First-principles data

KPt4Ge4 [I422, no. 97] by r2SCAN → theoretical E_g (with SOC) 0.00 eV
LaPtP [P-6m2] by PBEsol → lowest optical-branch frequency at the BZ center (negative for an imaginary mode) 39.93 cm-1
Ag2In2TeSe3(110) [C2, no. 5], outermost layer Ag, subsurface Se, from the bulk band edges by r2SCAN+rVV10 → E_vac − E_VBM 5.56 eV
Bi12SiO20(100) on trigonal SiO2(01-11) by r2SCAN+rVV10 → minimum atom–atom distance between film and substrate 1.61 Å
InGaAl3P5 [Imm2, no. 44] by HISS → theoretical minimum direct band gap 2.618 eV
KFe2As2 [I4/mmm] by r2SCAN → average net Bader charge per K atom 0.80 e, average net Bader charge per Fe atom 0.57 e, average net Bader charge per As atom -0.97 e
Co2Al5 [P63/mmc, no. 194] by r2SCAN → r2SCAN electron-phonon resistivity at 300 K in the lowest-resistivity direction, including any SOC correction 16.59 μΩ cm
IrSbS [Pca21, no. 29] by GW (G₀W₀@r2SCAN) → theoretical electronic band gap 1.64 eV
CuAlTe2(110) covered by CuGaTe2(110) by r2SCAN+rVV10 with dielectric-dependent hybrid r2SCAN band edges (remark: this method missed its lab check) → conduction-band edge of the film above that of the substrate -0.75 eV
a-Si0.9P0.1O2.05 deposited on GaN by r2SCAN (remark: a learned potential made the glass) → dielectric film density 2.261 g/cc, high-frequency dielectric constant of the insulator 2.149
amorphous Si67La20Zr13 oxide by r2SCAN+rVV10 (remark: a learned potential made the glass) → harmonic vibrational heat capacity per unit mass at 500 K 0.668 kJ/(kg K), harmonic vibrational heat capacity per unit mass at 600 K 0.704 kJ/(kg K)
La5CrPb3 [P-62m, no. 189] by r2SCAN → shortest Cr–Cr bond length 2.59 Å, minimum lanthanum–chromium bond distance d_min 3.18 Å, shortest La–La bond length 3.25 Å, minimum lanthanum–lead bond distance d_min 3.28 Å
HfCoAs2 [P4/nmm, no. 129] by r2SCAN → C_abs/V of a small sphere in water (400–700 nm) 14 μm²/μm³, C_abs/V of a small sphere in water (700–1350 nm) 4.3 μm²/μm³
K3AgMnCl6 [R-3c, no. 167] by r2SCAN+U+rVV10 → Curie-Weiss temperature θ_CW -2.3 K
amorphous Se53Sb29Te10Ge8 by r2SCAN+rVV10 (remark: a learned potential made the glass; this method failed its lab check; its conductivities tend to be low) → κ_AF(300 K) 0.155 W/(m K), thermal diffusivity at 300 K 0.122 mm²/s
CaGaAlS4 [Cmcm, no. 63] by r2SCAN → static ε_r 8.8